{"compound": "C18H14Cl2N2Pt", "space_group": "C2/c", "method": "r2SCAN+rVV10", "volume of the unit cell [Å³]": 1539, "number of atoms in the cell": 148}
{"compound": "WPt₂O₅", "space_group": "C2/m", "method": "r2SCAN meta-GGA", "unit cell volume [Å³]": 416.0, "number of formula units Z": 4}
{"compound": "In₅GaMg₄", "space_group": "P4/mmm", "method": "r2SCAN meta-GGA", "unit cell volume [Å³]": 225.1, "number of formula units Z": 1, "volume per atom [Å³]": 22.51}
{"compound": "MoTi", "space_group": "C2/m", "method": "optPBE-vdW", "unit cell volume [Å³]": 193.5, "number of atoms in the cell": 12, "volume per atom [Å³]": 16.12}
{"compound": "fluorite-type CrO₂", "method": "WC", "volume of the unit cell (12 atoms) [Å³]": 101.3}
{"compound": "HgMo₃Nb₃", "space_group": "P4/nmm", "method": "r2SCAN meta-GGA", "volume of the unit cell [Å³]": 244.4, "number of atoms in the cell": 14, "volume per atom [Å³]": 17.46}
{"compound": "AlGaYN₃", "space_group": "C2/m", "method": "DFT (PBEsol)", "unit cell volume [Å³]": 263.9, "number of atoms in the cell": 24}
{"compound": "ZnPb₃S₂Se₂", "space_group": "Cm", "method": "r2SCAN meta-GGA", "unit-cell volume (Z = 2) [Å³]": 507.8}
{"compound": "Ge", "space_group": "Ia3̄", "method": "DFT-LDA", "volume of the unit cell (16 atoms) [Å³]": 326.1}
{"compound": "As₂SeSBr₂", "space_group": "Pm", "method": "DFT-LDA", "unit cell volume [Å³]": 144.3, "number of atoms in the cell": 6}
{"compound": "Ag₃CuMg₂", "space_group": "R3̄m", "method": "DFT-LDA", "cell volume V (hexagonal axes, Z = 3) [Å³]": 303.4, "volume per atom [Å³]": 16.85}
{"compound": "FeNaSe₂", "space_group": "C2/c", "method": "r2SCAN+rVV10", "cell volume [Å³]": 1533, "number of formula units Z": 16}
{"compound": "MoSTe", "space_group": "R3m", "method": "PBE+D3(BJ)", "conventional cell volume (hexagonal axes) [Å³]": 180.4, "number of atoms in the cell": 9, "volume per atom [Å³]": 20.04}
{"compound": "Al₄Pd₃AgSr₂", "space_group": "P4̄m2", "method": "r2SCAN meta-GGA", "unit cell volume (10 atoms) [Å³]": 205.3, "volume per atom [Å³]": 20.53}
{"compound": "MnFeAs", "space_group": "P-62m", "method": "r2SCAN meta-GGA", "cell volume (Z = 3) [Å³]": 117.6, "volume per atom [Å³]": 13.07}
{"compound": "CsSiC₃", "space_group": "P3̄m1", "method": "r2SCAN meta-GGA", "unit cell volume [Å³]": 190.2, "number of formula units Z": 2}
{"compound": "Hg₂SSe", "space_group": "P3m1", "method": "DFT (PBE)", "conventional cell volume (12 atoms) [Å³]": 344.6}
{"compound": "Tl5AtF8", "space_group": "I-4", "method": "r2SCAN meta-GGA", "unit cell volume [Å³]": 600.9, "number of atoms in the cell": 28}
{"compound": "Cu₃Pt₂Co₃", "space_group": "P4̄m2", "method": "MACE-MPA-0 (machine-learned potential)", "cell volume [Å³]": 101.2, "number of formula units Z": 1}
{"compound": "AsTe₃", "space_group": "R3m", "method": "DFT (PBEsol)", "volume of the conventional unit cell (hexagonal axes) [Å³]": 329.7, "number of formula units Z": 3, "volume per atom [Å³]": 27.48}
{"compound": "In₄Se₃", "space_group": "Pnnm", "method": "SevenNet-0 (machine-learned potential)", "remark": "doubtful: it relaxed to a cell whose proportions differ from the given one's by over 8%", "unit cell volume [Å³]": 824.6, "number of formula units Z": 4}
{"compound": "LaBi3Mn4O12", "space_group": "Pm", "method": "r2SCAN+U", "cell volume V [Å³]": 244.6, "number of formula units Z": 1, "volume per atom [Å³]": 12.23}
{"compound": "Pt₂Rh₂TiScMg₂", "space_group": "P4̄2m", "method": "DFT (PBEsol)", "unit cell volume [Å³]": 244.5, "number of formula units Z": 2}
{"compound": "Ge₇Sn", "space_group": "Amm2", "method": "DFT (PBE)", "cell volume (16 atoms) [Å³]": 410.0, "volume per atom [Å³]": 25.62}
{"compound": "TiLi", "space_group": "P4/nmm", "method": "r2SCAN meta-GGA", "volume of the conventional unit cell [Å³]": 74.69, "number of formula units Z": 2}
{"compound": "HfHg₂F₆", "space_group": "R3m", "method": "r2SCAN meta-GGA", "conventional cell volume (hexagonal axes) [Å³]": 578.1, "number of atoms in the cell": 27}
{"compound": "YAg", "space_group": "Pm-3m", "method": "r2SCAN meta-GGA", "unit cell volume [Å³]": 47.64, "number of formula units Z": 1}
{"compound": "InNb₂Hf₂", "space_group": "I4/mmm", "method": "DFT (PBEsol)", "unit-cell volume [Å³]": 196.9, "number of formula units Z": 2}
{"compound": "GaIn2BN4", "space_group": "P3m1", "method": "DFT (PBEsol)", "unit cell volume [Å³]": 96.12, "number of atoms in the cell": 8}
{"compound": "CrRbTe₂", "space_group": "R3m", "method": "DFT (PBEsol)", "conventional cell volume (hexagonal axes) [Å³]": 355.2, "number of formula units Z": 3, "volume per atom [Å³]": 29.60}
{"compound": "Ba2HgCd2Bi3", "space_group": "Cmcm", "method": "r2SCAN+rVV10", "unit cell volume [Å³]": 1048, "number of formula units Z": 4}
{"compound": "MnFe2In", "space_group": "Fm-3m", "method": "r2SCAN meta-GGA", "cell volume (16 atoms) [Å³]": 239.4}